Simulation summary

Task: estimate the HSE result for a (112̄0) slab of SrCuBi (space group P6₃/mmc) (4.6 Å thick film).
Answer: surface EA 2.71 eV

Task: estimate the HSE result for a (110) slab of Ba₃P₂O (space group Pbam) (Ba-terminated, with Ba and P beneath, from the bulk band edges).
Answer: VBM depth below vacuum 1.94 eV

Task: estimate the r²SCAN+U shifted to the HSE06 gap result for CeCrTiO6 (space group P42nm).
Answer: theoretical blueshift of the absorption onset from the bandgap 0.10 eV, lowest photon energy with direct absorption coefficient α_dir ≥ 10 μm⁻¹ 1.96 eV, α at 589 nm (direct transitions only) 18 per μm and limiting efficiency of a 0.5-micrometre-thick solar cell based on the direct absorption spectrum 25.8 %

Task: estimate the r²SCAN result for ErAsSe (space group Pnma).
Answer: volume 21.7 Å3/atom

Task: estimate the GGA-PBEsol result for MgCd₂HgS₄ (space group Pm) ([001] axis strained uniaxially by +2.4%).
Answer: theoretical direct band gap 0.996 eV

Q: What does r²SCAN+rVV10 give for Zn3Sb2(NH3)12S8·2NH3 (space group P-1)?
A: The average Bader volume per Zn atom is 11.6 Å3, the average Bader volume per Sb atom is 18.6 Å3, the average Bader volume per N atom is 16.8 Å3, the average Bader volume per H atom is 3.8 Å3 and the average Bader volume per S atom is 34.5 Å3.

Q: What does r²SCAN+rVV10 give for C9H7AgBF4N7 (space group P21/m)?
A: The C44 is 0.5 GPa, the C55 is 6.8 GPa, the C66 is 9.9 GPa, the C15 is -5.8 GPa, the C25 is -7.8 GPa and the C35 is -0.5 GPa.

Task: estimate the PET-OMAD-S (machine-learned potential) result for MgSn2S2Se (space group I4mm).
Answer: lowest zone-centre optic mode frequency (negative when imaginary) -65.55 cm⁻¹

Q: What does HSE give for ZnInON (space group Pca2₁)?
A: The theoretical E_gap is 1.37 eV.

Task: estimate the r²SCAN result for Sc₆CrS₈ (space group I4/mmm).
Answer: principal plasma energy ratio ħω_p,mid/ħω_p,max 1, solar absorptance of a flat surface 55 %, visible light transmission (VLT) at 200 nm film thickness 8 %, Q_LSP (−ε′/ε″) at 555 nm 0.00, reflectance at 555 nm 8 % and ΔR between polarizations at 555 nm 4 points

Q: What does r²SCAN+U give for K₂Fe(SO₄)₂·2H₂O (space group P1̄)?
A: The rms atomic displacement of potassium per Cartesian direction at 298 K is 0.145 Å, the rms atomic displacement of iron per Cartesian direction at 298 K is 0.105 Å, the rms atomic displacement of hydrogen per Cartesian direction at 298 K is 0.192 Å, the rms atomic displacement of sulfur per Cartesian direction at 298 K is 0.107 Å and the rms atomic displacement of oxygen per Cartesian direction at 298 K is 0.134 Å.

Task: estimate the r²SCAN+rVV10 result for amorphous SiO₂-doped In₂O₃ (21.4 mol% SiO₂) (remark: a learned potential made the glass).
Answer: vibrational specific heat (harmonic, T = 100 K) 0.172 J/(g K), vibrational specific heat (harmonic, T = 150 K) 0.248 J/(g K), vibrational specific heat (harmonic, T = 200 K) 0.305 J/(g K), vibrational specific heat (harmonic, T = 250 K) 0.348 J/(g K), vibrational specific heat (harmonic, T = 300 K) 0.379 J/(g K) and vibrational specific heat (harmonic, T = 400 K) 0.419 J/(g K)

Q: What does EAM (force field) give for β-nickel monoaluminide (applied [001]–[110] shear of +2.25%)?
A: The lowest zone-centre optic mode frequency (negative when imaginary) is 310.0 cm⁻¹.

Q: What does SevenNet-l3i5+D3(BJ) (machine-learned potential) give for Cu₂InAlSe₄ (space group I4̄) (-0.75% equibiaxial strain in (001)) (remark: without LO-TO splitting)?
A: The top zone-centre optical mode is 348 cm⁻¹.

Task: estimate the BEEF-vdW result for D022 tantalum trialuminide ((001) biaxial strain, ε∥ = +2%, ε⊥ = 0).
Answer: D(E) averaged from about 0.2 eV below to about 0.2 eV above EF 0.183 states/eV per atom, Fermi-surface average of vF 3.096 10⁵ m/s, energy relative to the unstrained structure 13.02 meV per atom and mean in-plane normal stress in the tension-positive convention 6.296 GPa

Task: estimate the r²SCAN result for Sc₂HfIr₃ (space group Cmmm).
Answer: spectral reflectance R(λ) at 450 nm 40 %, spectral reflectance R(λ) at 550 nm 44 %, spectral reflectance R(λ) at 633 nm 58 % and spectral reflectance R(λ) at 650 nm 60 %

Task: estimate the r²SCAN+rVV10 result for Cs3Re2OCl10 (space group I4/mmm).
Answer: bulk modulus B0 18 GPa

Task: estimate the r²SCAN result for AgF (silver fluoride) (space group P6₃/mmc).
Answer: average Ag Bader charge 0.74 e and average F Bader charge -0.74 e

Task: estimate the HSE result for F on S's site in 2H-MoSeS (space group P63mc).
Answer: transition level ε(0/+) measured from the VBM 0.55 eV and transition level ε(0/+) measured down from the CBM 0.81 eV

Task: estimate the r²SCAN result for Ti4Sn2N (space group Pbam).
Answer: density of states at the Fermi level with spin-orbit coupling 0.84 per eV per atom

Q: What does r²SCAN give for Hf₆RhSb₂ (space group P6̄2m)?
A: The plasma frequency is 3.5 eV, the r.m.s. band velocity at the Fermi level is 0.45 ×10⁶ m/s, the density of states at the Fermi level for both spins is 0.50 per eV per atom, the electron-phonon coupling parameter λep is 0.38, the transport electron-phonon coupling constant is 0.47 and the λtr-weighted median phonon energy is 11 meV.

Task: estimate the r²SCAN result for Li₂Zr₂CoIrSn₂ (space group P4̄m2).
Answer: volume 16.1 Å3/atom

Q: What does r²SCAN + SOC give for CaCoNpO₆ (space group P3̄1c)?
A: The VB spin splitting is 0.00 meV, the valence-band spin-splitting constant is 0.00 eV Å, the CB spin splitting is 0.00 meV and the conduction-band spin-splitting coefficient α is 0.00 eV Å.

Task: estimate the r²SCAN+rVV10 with HSE06 band edges result for Mg substituting for Ga (Mg_Ga) in InGaS₃ (space group Cmc2₁) (at the chemical potential limit most favorable to the defect) (remark: further charges may be stable).
Answer: ΔHf (EF = E_VBM + Eg/2) 0.93 eV